MACE-MPA-0 (machine-learned potential) gives Ga4P2AsSb in Cm a volume of the unit cell (16 atoms) of 378.2 Å³.
LDA gives BaCd2P2 in P-3m1 a cell volume (Z = 1) of 119.9 Å³ and a volume per atom of 23.98 Å³.
PET-OMat-S (machine-learned potential) gives ZnSiSb2 in R3m a volume of the unit cell (hexagonal axes, 12 atoms) of 344.4 Å³ and a volume per atom of 28.70 Å³.
Stillinger-Weber (force field) predicts that Cd6HgTe7 in R3m has a unit-cell volume (hexagonal axes) of 1426 Å³ and a number of formula units Z of 3.
r²SCAN+rVV10 predicts that Rb4Ce3YSe8 in R-3m has a cell volume (hexagonal axes) of 1547 Å³ and a number of formula units Z of 3.
PBEsol+U gives Ag2ZnSnS4 in I-42m a unit cell volume (Z = 2) of 353.8 Å³.
r²SCAN gives MgBePb2P4 in I-4 a cell volume V (16 atoms) of 376.2 Å³ and a volume per atom of 23.51 Å³.
BEEF-vdW predicts that ferric oxychloride (FeOCl) in Pmmn has a volume of the conventional unit cell of 105.0 Å³ and a number of atoms in the cell of 6.
PET-MAD-S 1.6 (machine-learned potential) predicts that Al2PAs in P4/mmm has a volume of the unit cell of 69.00 Å³, a number of atoms in the cell of 4 and a volume per atom of 17.25 Å³.
r²SCAN+rVV10 gives InSnIBr4 in C2/m a unit cell volume of 1121 Å³, a number of formula units Z of 4 and a volume per atom of 40.02 Å³.
SevenNet-l3i5 (machine-learned potential) predicts that strontium aluminum niobate (Sr2AlNbO6) in Fm-3m has a volume of the unit cell (Z = 4) of 489.4 Å³.
optPBE-vdW predicts that SiSSe in Cmmm has a volume of the conventional unit cell of 313.4 Å³, a number of atoms in the cell of 12 and a volume per atom of 26.12 Å³.
HSE predicts that Zn2GeSiAs4 in I-42m has a unit-cell volume (16 atoms) of 354.8 Å³ and a volume per atom of 22.18 Å³.
GGA-PBEsol gives BaCdF2Cl2 in R-3m a unit cell volume (hexagonal axes, 18 atoms) of 431.2 Å³.
r²SCAN gives potassium lutetium sulfide (KLuS2) in R-3m a volume of the conventional unit cell (hexagonal axes) of 296.9 Å³ and a number of formula units Z of 3.
HSE06+D3 predicts that vacancy-ordered double perovskite cesium hexaiodotellurate has a unit cell volume of 1517 Å³ and a number of formula units Z of 4.
GGA-PBE gives rock salt scandium antimonide in Fm-3m a volume of the unit cell (Z = 4) of 205.3 Å³.
r²SCAN+D3 gives pyrochlore yttrium dititanate a cell volume V of 1020 Å³ and a number of formula units Z of 8.
r²SCAN gives Ca4GeS5 in I4 a unit cell volume (20 atoms) of 456.4 Å³.
r²SCAN+U+rVV10 predicts that LiWBr6 in C2/m has a unit cell volume of 451.4 Å³, a number of atoms in the cell of 16 and a volume per atom of 28.21 Å³.
rVV10 predicts that K2Au2SnS4 in P-1 has a cell volume V of 488.5 Å³, a number of formula units Z of 2 and a volume per atom of 27.14 Å³.
r²SCAN gives RaVS3 in Cmc21 a volume of the conventional unit cell of 486.4 Å³ and a number of formula units Z of 4.
rev-vdW-DF2 predicts that InSbS3 in Pnma has a unit cell volume (Z = 4) of 476.4 Å³ and a volume per atom of 23.82 Å³.
r²SCAN+U gives MgNiO2 in R-3m a volume of the conventional unit cell (hexagonal axes, 24 atoms) of 221.3 Å³.
r²SCAN predicts that rutile-type ZrO2 in P42/mnm has a unit cell volume (Z = 2) of 77.31 Å³.
r²SCAN+rVV10 gives potassium telluride (K2Te) in P-62m a volume of the conventional unit cell (Z = 3) of 358.7 Å³.
r²SCAN gives Sc5Zr11HgB30Bi in P3m1 a cell volume V of 532.3 Å³, a number of formula units Z of 1 and a volume per atom of 11.09 Å³.
r²SCAN gives silver metagermanate (Ag2GeO3) in Pmmn a volume of the conventional unit cell of 164.7 Å³, a number of formula units Z of 2 and a volume per atom of 13.72 Å³.
r²SCAN-L gives RhPt3 in Pm-3m a cell volume of 61.11 Å³ and a number of atoms in the cell of 4.
HSE predicts that Y4GaAu3 in Cm has a volume of the unit cell of 382.3 Å³ and a number of formula units Z of 2.
GGA-PBEsol predicts that LaSiO in C2/m has a unit cell volume of 235.9 Å³ and a number of atoms in the cell of 12.
GGA-PBEsol predicts that antifluorite sodium selenide has a conventional cell volume of 311.5 Å³ and a number of formula units Z of 4.